Simulation summary

| Formula | Symmetry | Theory | Result |
|---|---|---|---|
| AlGa5Ru6 | Cmmm | r2SCAN | resistivity–mean free path product along the worst axis 7.15 ×10⁻¹⁶ Ω m² |
| AlGaCa2 | Cmcm | r2SCAN-L | D(E) averaged from about 0.4 eV below to about 0.4 eV above EF 0.600 states/eV per atom |